DFT results

fluorite-type PbF₂
functional: vdW-DF-cx
effective isotropic shear modulus μ: 23.1 GPa
orientation-averaged Young's modulus: 62.6 GPa
isotropic Poisson ratio ν: 0.357
elastic modulus C11: 108 GPa
elastic modulus C12: 55.6 GPa
elastic modulus C13: 55.6 GPa
expt.: shear modulus = 22.7 GPa (β), Young's modulus = 60.6 GPa (β), Poisson's ratio = 0.334 (fluorite, 298 K, Hill average of single-crystal elastic constants, resonance), C11 = 88.8 GPa (fluorite, single crystal), C12 = 47.2 GPa (fluorite, single crystal)

amorphous Hf0.7Dy0.3O1.85 on 4H-SiC
functional: dielectric-dependent PBE0
remark: a learned potential made the glass; 4f levels left out
calculated insulator bandgap E_g: 6.099 eV

SrHg₂Mg₂ (I4/mmm)
functional: HSE06
frequency of the lowest Γ-point optical mode (negative values denote imaginary frequencies): 48.86 cm-1

CuBe2GaSe4 (I-42m), (001) surface, ending in half a plane of Be over 2 Se, from the bulk band edges
functional: HSE06
VBM depth below vacuum: 5.66 eV

Co₂WGa (P4/mmm)
functional: r2SCAN
mean imaginary dielectric constant ε₂ due to interband transitions at wavelengths of 800 to 2500 nm: 35

Mg3WO6 (R-3), temperature: 100
functional: r2SCAN
κ_L along the highest-κ direction at 100 K (r2SCAN, BTE): 17.24 W m-1 K-1
direction-averaged phonon thermal conductivity of the isotopically pure crystal at 100 K from the Boltzmann transport equation with r2SCAN: 16.92 W m-1 K-1
r2SCAN BTE 4ph share of heat-carrying phonon scattering at T = 100 K: 1.9 %
phonon MFP at 50% of cumulative κ_L at 100 K from the Boltzmann transport equation with r2SCAN: 239.0 nm
lattice thermal conductivity along the a axis at 100 K from the Boltzmann transport equation with r2SCAN: 17.24 W m-1 K-1
r2SCAN lattice thermal conductivity κ_L in the b direction at 100 K from the phonon Boltzmann equation: 17.24 W m-1 K-1

Mo₂SbS₂ (P2₁/m)
functional: r2SCAN
Fermi-level DOS projected onto Mo 4d orbitals (per eV per Mo atom): 0.71
Fermi-level DOS projected onto Sb 5s orbitals (per eV per Sb atom): 0.011
Fermi-level DOS projected onto Sb 5p orbitals (per eV per Sb atom): 0.12
Fermi-level DOS projected onto S 3p orbitals (per eV per S atom): 0.080

AgZn₂AlO₄ (I4̄2m)
functional: r2SCAN
EFG V_zz (Al): -1.45 ×10²¹ V/m²
EFG asymmetry parameter η at the Al site: 0.00
Al quadrupolar coupling magnitude: 5.15 MHz
Al NQR frequency ν_NQR (highest line): 1.55 MHz
EFG V_zz (O): 3.29 ×10²¹ V/m²
EFG asymmetry parameter η at the O site: 0.82

MgNi₇P₂ (I4/mmm)
functional: r2SCAN
volume-normalized absorption cross section of a small nanosphere in water (400–700 nm): 18 μm²/μm³
volume-normalized absorption cross section of a small nanosphere in water (700–1350 nm): 4.4 μm²/μm³

AgMg₂InSe₄ (Cm)
functional: r2SCAN+rVV10
vib. free energy (50 K): 27 meV per atom
vib. free energy (100 K): 21 meV per atom
vib. free energy (200 K): -3 meV per atom
vib. free energy (298 K): -38 meV per atom
vib. free energy (600 K): -189 meV per atom
vib. free energy (1000 K): -449 meV per atom

C₄H₅AgN₄O₃ (P2₁)
functional: r2SCAN+rVV10
E above hull: 422 meV per atom
cohesive energy E_c: 4.47 eV per atom
volumetric mass density: 2.61 g/cm³

ordered CuIn₀.₅Ga₀.₅TeSe (C2)
functional: r2SCAN+rVV10 and r2SCAN
remark: signs depend on the cell's orientation
piezo constant e34: -0.01 C/m2
piezo constant e36: 0.01 C/m2

InGaZnO₄ (P2/m), In vacancy complexed with W incorporated on the In sublattice, ordered alloy
functional: HSE06
binding energy (W_In⁺² + V_In⁻³ → (W_In-V_In)⁻¹, positive = bound): 2.85 eV

Ca₄TbO(BO₃)₃ (Cm)
functional: r2SCAN
electron effective mass: 0.67 m_e

CaY₄Zn₅ (P4/mmm)
functional: r2SCAN
interband ε_2 at 3 eV: 13
interband ε_2 at 5 eV: 4.3

Hf₁₅SiO₃₂ (I4̄), non-spin-polarized
functional: r2SCAN
formation energy from the elements: -3.70 eV per atom

Sr2MgSb2 (Cmc21), Sb vacancy, site 4a at 0 0.44 0.79
functional: r2SCAN+rVV10 with HSE06 band edges
(+2/+1) CTL above the VBM: 0.46 eV
(+2/+1) CTL below the CBM: 0.90 eV
(+1/0) CTL above the VBM: 1.26 eV
(+1/0) CTL below the CBM: 0.10 eV

Sr₂AuSi (Amm2)
functional: r2SCAN
interband ε_2 at 3 eV: 8.7
interband ε_2 at 5 eV: 4.7

Ti₆CoRh₅ (Cmmm)
functional: r2SCAN
formation energy from the elements: -0.72 eV per atom

amorphous Ge33Se67
functional: r2SCAN+rVV10
remark: a learned potential made the glass
harmonic specific heat at 100 K: 0.216 J/g·K
harmonic specific heat at 150 K: 0.262 J/g·K
harmonic specific heat at 200 K: 0.285 J/g·K
harmonic specific heat at 250 K: 0.298 J/g·K
harmonic specific heat at 300 K: 0.305 J/g·K
harmonic specific heat at 400 K: 0.313 J/g·K

AgBS₂ (I4̄2d), T = 600 K
functional: r2SCAN
κ_L along a: 1.5 W m-1 K-1
lattice thermal conductivity along [010]: 1.5 W m-1 K-1
κ_ph ∥ c: 1.3 W m-1 K-1

Pu₆Tl₂C (Fm3̄m)
functional: r2SCAN
largest atomic magnetic moment: 4.61 μ_B
volume magnetization μ_0M: 1.76 T
magnitude of the spin polarization at the Fermi level: 64 %
energy advantage of parallel spin alignment over the best alternative arrangement: 124 meV per magnetic atom

AgAlTe₂ (Pmn2₁)
functional: r2SCAN+rVV10 and r2SCAN
remark: signs depend on the cell's orientation
piezoelectric strain constant d15: 5.6 pC/N
piezoelectric strain constant d24: 5.7 pC/N
piezoelectric strain constant d31: 0.2 pC/N
piezoelectric strain constant d32: 0.9 pC/N
piezoelectric strain constant d33: -0.3 pC/N

Al₂GeS (I4̄2d)
functional: r2SCAN
electron effective mass: 0.39 m_e

C6H12N2O6P2Zn2 (P21/c)
functional: r2SCAN+rVV10
E above hull: 124 meV per atom
cohesive energy E_c: 4.48 eV per atom
volumetric mass density: 2.48 g/cm³

cubic BaRuO₃
functional: r2SCAN
Fermi-level DOS projected onto Ba 5d orbitals (per eV per Ba atom): 0.023
Fermi-level DOS projected onto Ru 4d orbitals (per eV per Ru atom): 0.81
Fermi-level DOS projected onto O 2p orbitals (per eV per O atom): 0.11

Na₂TcF₆ (P3̄m1)
functional: r2SCAN
Tc quadrupolar coupling magnitude: 7.39 MHz
Tc NQR frequency ν_NQR (highest line): 1.23 MHz
EFG V_zz (F): 10.4 ×10²¹ V/m²
EFG asymmetry parameter η at the F site: 0.17

RbPN₂ (Fd3̄m)
functional: HSE06
calculated smallest direct gap: 4.424 eV

1L-MoS₂ in contact with Pt₃Sn(111)
functional: r2SCAN+rVV10
unrelaxed work of adhesion: 1.03 J/m²
interfacial spacing: 2.53 Å
work function Φ of the contact: 5.26 eV
vacuum level shift on adding the 2D layer: -0.385 eV

Ti₁₃Si₃ (Pmm2)
functional: r2SCAN
mean net atomic charge of Ti from Bader analysis: 0.45 e
mean net atomic charge of Si from Bader analysis: -1.97 e

Sc6Mn2Ga (Immm)
functional: r2SCAN
mean net atomic charge of Sc from Bader analysis: 1.12 e
mean net atomic charge of Mn from Bader analysis: -2.14 e
mean net atomic charge of Ga from Bader analysis: -2.44 e

F-43m ScPtSb(110) on Fm-3m PbSe(110)
functional: r2SCAN+rVV10 with HSE06 band edges
VBM of ScPtSb relative to PbSe: 1.13 eV
CBM of ScPtSb relative to PbSe: 1.60 eV